- WFeCo2 [P4/mmm, no. 123]: r2SCAN CIELAB lightness L* 85, CIELAB a* -1, b* value 3, colour coordinate C* (CIELAB) 3
- (100) WRhNi6 surface [I4/mmm, no. 139], 7.3 Å film: PBEsol electron work function 4.9 eV
- (111) Fr2WBr6 surface [Fm-3m, no. 225], 6.2 Å film: BEEF-vdW surface energy σ 0.1 J/m^2
- RbNaPu2Cl8 [P2/m, no. 10]: r2SCAN+rVV10 net spin moment 0.0 μB per atom
- anyuiite (AuPb2): r2SCAN average net Bader charge per Au atom -0.59 e, average net Bader charge per Pb atom 0.29 e
- Ca2Pd2Ge3 [Cmcm, no. 63]: r2SCAN zz component of the Pd electric-field-gradient tensor in its principal axis system -3.55 ×10²¹ V/m², η_Q(Pd) 0.79, Pd quadrupolar coupling constant C_Q (absolute value) 56.7 MHz, highest Pd NQR frequency 15.5 MHz
- GdCuOS [P4/nmm, no. 129]: r2SCAN volume per atom 15 Å3/atom
- La4N2Te3 [C2/m], at 600 K: r2SCAN+rVV10 median mean free path of heat carriers 5.1 nm, median speed of heat-carrying phonons 1.7 km s⁻¹, median heat-carrier lifetime 3.8 ps
- HgAl2Se4 [Fd-3m, no. 227]: HSE06+SOC intrinsic S at 900 K -520 μV K⁻¹
- Y2TeSeH2 [P-6m2]: PBEsol directional harmonic mean hole mass ⟨1/m_h*⟩⁻¹ 0.180 m0, isotropic shear modulus μ (Hill approximation) 64.67 GPa, VRH-averaged elastic modulus E 154.0 GPa, C11 163.3 GPa, C12 44.03 GPa
- ScInGa2N4 [R-3m], -2.4% biaxial strain in the (0001) plane: r2SCAN calculated min. direct gap 2.307 eV
- BaPO3 [R3m]: r2SCAN E_f -2.4 eV per atom
- Ba2Mo3O10 [C2/m, no. 12]: r2SCAN+U vibrational contribution to the free energy at 50 K 64 meV/atom, vibrational contribution to the free energy at 100 K 61 meV/atom, vibrational contribution to the free energy at 200 K 50 meV/atom, vibrational contribution to the free energy at 298 K 30 meV/atom, vibrational contribution to the free energy at 600 K -65 meV/atom, vibrational contribution to the free energy at 1000 K -247 meV/atom
- platinum diselenide (PtSe2) [R-3m, no. 166]: r2SCAN+rVV10 and r2SCAN Raman shift Δν̃ of the most intense peak 178 cm⁻¹, percent of the area under the Raman spectrum due to the strongest band 57, scattering efficiency of the most intense Raman band 28000 ×10⁻⁹ per cm per sr, summed Raman efficiency ΣS_i (all peaks) 48000 ×10⁻⁹ per cm per sr, average ion-clamped dielectric constant 14.42
- Sr2RuZn6 [P-3m1, no. 164]: r2SCAN shear modulus μ 19.9 GPa, elastic modulus 52.6 GPa, Poisson's ratio σ 0.32, density 6.21 g cm⁻³, bulk modulus 46.6 GPa
- ScZr2Ni2 [C2/m, no. 12]: r2SCAN single-crystal elastic constant C11 181 GPa, single-crystal elastic constant C12 81.1 GPa, single-crystal elastic constant C13 72.9 GPa, single-crystal elastic constant C22 164 GPa, single-crystal elastic constant C23 82.6 GPa, single-crystal elastic constant C33 176 GPa
- PbAs2O6 [P-31m, no. 162], electron carriers: HSE06+SOC peak τ-scaled power factor σS²/τ at 300 K 2.5 ×10¹⁰ W/(m K² s), peak τ-scaled power factor σS²/τ at 600 K 6.6 ×10¹⁰ W/(m K² s), peak τ-scaled power factor σS²/τ at 900 K 12 ×10¹⁰ W/(m K² s)
- Y4AsN3 [Pm-3m, no. 221]: r2SCAN (remark: doubtful: the cell and its end members may not have kept one structure) energy relative to the composition-weighted average of YN and YAs in their Fm-3m forms 421.9 meV/atom
- Sr2Bi2O2Se3 [C2/m, no. 12]: r2SCAN mean phonon frequency ⟨ω⟩ for Sr atoms 121 cm⁻¹, mean phonon frequency ⟨ω⟩ for Bi atoms 88 cm⁻¹, mean phonon frequency ⟨ω⟩ for O atoms 375 cm⁻¹, mean phonon frequency ⟨ω⟩ for Se atoms 109 cm⁻¹
- Na3Mg(CO3)(PO4) [P21/m, no. 11], hole transport: r2SCAN+SOC (remark: The holes are so heavy that they may hop rather than move in bands, which the calculation assumes) Seebeck coefficient at 900 K and a carrier concentration of 1e+18 cm⁻³ 864 μV K⁻¹, Seebeck coefficient at 900 K and a carrier concentration of 1e+19 cm⁻³ 666 μV K⁻¹, Seebeck coefficient at 900 K and a carrier concentration of 1e+20 cm⁻³ 468 μV K⁻¹, Seebeck coefficient at 900 K and a carrier concentration of 1e+21 cm⁻³ 269 μV K⁻¹
- zinc-blende BP [F-43m], -3.6% biaxial strain in the (111) plane: PBEsol+D3(BJ) E(ε) − E(0) 47.95 meV/atom, mean in-plane stress σ_∥ (positive = tensile) -19.57 GPa
- YScO4 [Cm, no. 8]: HSE06+BSE E_b^exc of the direct-exciton ground state 1.315 eV, lowest dipole-allowed exciton energy 4.080 eV, 589 nm reflectivity 12.73 %, real refractive index (589 nm) 2.110
- K2AuP [Cmcm], Mn on Au's site: r2SCAN+rVV10 with HSE06 band edges donor level (1+/0) above E_v 0.73 eV, donor level (1+/0) below E_c 0.76 eV
- K2ThTeO6 [Fm-3m, no. 225], at 300 K: r2SCAN 3rd-order/2nd-order force ratio in percent for thermal displacements with classical statistics 14, % of heat-carrying phonon scattering from 4ph processes 22, off-diagonal contribution to lattice thermal conductivity in percent 6